MgPd5 (space group Cmmm), at 4.5 GPa by DFT-r2SCAN -> lowest zone-center optical phonon frequency (negative if imaginary) 122.7 cm^-1
YSc₂PuO₈ (space group #65) by DFT-r2SCAN -> abs(m_spin) on Pu (SOC) 1.06 μ_B
ZnO (space group P63mc), Sn migration by the interstitial mechanism, wurtzite, charge +2 by DFT-r2SCAN -> migration energy in the (0 0 1) plane 1.01 eV, three-dimensional diffusion barrier (upper limit) 1.39 eV
CeU₄CN₄ (space group #166) by DFT-r2SCAN -> formation energy from the elements -1.30 eV atom⁻¹
CaLaPd₂As₂ (space group #12) by BEEF-vdW -> volume per atom 22.6 Å^3/atom
lithium hexafluoroniobate (space group #148) by DFT-r2SCAN -> hole effective mass m_h* in the (001) plane 15 m_e, m*_h,∥c 12 m_e
CsRbK₂Sb₂O₅ (space group #8) by DFT-r2SCAN -> ΔE_hull 18 meV/atom, E_coh 3.69 eV atom⁻¹, mass per unit volume 4.01 g/cm³, spin-orbit-corrected formation energy per atom -1.643 eV atom⁻¹
a-Si₀.₉La₀.₁O₁.₆₇N₀.₁₉ on a gallium nitride substrate by r²SCAN with hybrid band edges (remark: a learned potential made the glass; this method failed a lab check: barrier for electrons) -> conduction band offset (CBO, Si₀.₉La₀.₁O₁.₆₇N₀.₁₉ relative to GaN) 3.632 eV